With DFT-r2SCAN, we obtain for tetragonal SrGeN (space group P4/nmm) a quadrupole coupling size (Ge) of 92.0 MHz, a highest NQR line (Ge) of 15.3 MHz, a field gradient Vzz (N) of 3.39 ×10²¹ V/m², a field gradient's asymmetry (N) of 0.00, a quadrupole coupling size (N) of 1.68 MHz and a highest NQR line (N) of 1.26 MHz.